First-principles data

Crystal	Symmetry	Functional	Result
SnReSe4	C2/m	rVV10	unit cell volume (12 atoms) 293.8 Å³
GeHgIn2N4	I-42m, no. 121	r²SCAN+rVV10	unit cell volume 230.2 Å³; number of formula units Z 2
Ba2TaMoO6	R-3m	DFT-r2SCAN	volume of the unit cell (hexagonal axes, 60 atoms) 828.6 Å³
Ag6CaF8	R-3, no. 148	DFT-r2SCAN	cell volume V (hexagonal axes) 655.2 Å³; number of formula units Z 3
CsI2Li	Immm, no. 71	DFT-r2SCAN	unit cell volume 690.0 Å³; number of atoms in the cell 16
HO4Rb3Se	P-43m, no. 215	SG4	unit cell volume (9 atoms) 199.9 Å³
B6Li4O12Ti11	P321, no. 150	DFT-r2SCAN	cell volume V (Z = 2) 584.1 Å³
Pt2Cu3Al5	P4/mmm	MACE-MPA-0 (machine-learned potential)	cell volume 138.1 Å³; number of formula units Z 1
Ag9Pd5	P3m1, no. 156	vdW-DF-C09	cell volume (14 atoms) 223.5 Å³
ilmenite-type MgGeO3	R-3	AM05	unit cell volume (hexagonal axes, 30 atoms) 293.9 Å³
Ca3S8Sr3Ti	R-3m, no. 166	r²SCAN+rVV10	unit cell volume (hexagonal axes) 1140 Å³; number of formula units Z 3; volume per atom 25.33 Å³
Cd5PbS4SeTe	Cm, no. 8	DFT-PBE	cell volume (Z = 2) 721.0 Å³
CoFe4Ga	Cm, no. 8	DFT-PBEsol	unit-cell volume 135.6 Å³; number of atoms in the cell 12
Al8MoNiTi2	P3m1, no. 156	DFT-PBEsol	unit cell volume 178.7 Å³; number of formula units Z 1
AlB4Ho	Cmmm, no. 65	DFT-r2SCAN	unit cell volume (Z = 4) 241.7 Å³
Cs2PdSb2	Cmcm, no. 63	DFT-PBEsol	volume of the conventional unit cell (20 atoms) 757.0 Å³; volume per atom 37.85 Å³
AlHfIrRu	F-43m, no. 216	DFT (LDA)	cell volume V 235.8 Å³; number of formula units Z 4; volume per atom 14.74 Å³
C2SiSnTi4	P-6m2, no. 187	DFT-HSE06	cell volume 109.2 Å³; number of atoms in the cell 8; volume per atom 13.65 Å³
NiAs-type PbPt	-	DFT-r2SCAN	unit cell volume (4 atoms) 89.40 Å³; volume per atom 22.35 Å³
BaO3Ta	Pm-3m, no. 221	PET-OMAD-S (machine-learned potential)	volume of the conventional unit cell 67.65 Å³; number of atoms in the cell 5; volume per atom 13.53 Å³
C6VZr5	C2/m, no. 12	LAK	volume of the unit cell 303.5 Å³; number of atoms in the cell 24; volume per atom 12.65 Å³
ZrSnS4	P-4m2	vdW-DF2	conventional cell volume 620.2 Å³; number of formula units Z 4; volume per atom 25.84 Å³
ClPSe	P3m1, no. 156	DFT (LDA)	unit cell volume (Z = 1) 62.23 Å³
O6SnSr2Ti	P4/mmm, no. 123	PET-OMAD-S (machine-learned potential)	volume of the unit cell (10 atoms) 125.9 Å³
rubidium cadmium chloride	Pnma, no. 62	r²SCAN+rVV10	unit cell volume 531.4 Å³; number of formula units Z 4; volume per atom 26.57 Å³
CdMgS2	Pmn21, no. 31	CHGNet 0.3.0+D3(BJ) (machine-learned potential)	unit cell volume 189.5 Å³; number of atoms in the cell 8; volume per atom 23.69 Å³
Ca4PbTe5	I4/mmm, no. 139	DFT-r2SCAN	volume of the conventional unit cell (20 atoms) 661.3 Å³
Mn5PdS8	F-43m, no. 216	r²SCANh	cell volume (Z = 4) 1043 Å³
wurtzite manganese mononitride	-	DFT-PBEsol	unit-cell volume (4 atoms) 37.96 Å³
cesium hexafluorogermanate	Fm-3m, no. 225	DFT-r2SCAN	conventional cell volume 723.6 Å³; number of atoms in the cell 36; volume per atom 20.10 Å³
ThRh2Si2	I4/mmm	DFT-r2SCAN	unit cell volume 170.5 Å³; number of atoms in the cell 10
CdNi2TeO6	R3	r²SCAN+U	volume of the conventional unit cell (hexagonal axes, Z = 3) 339.3 Å³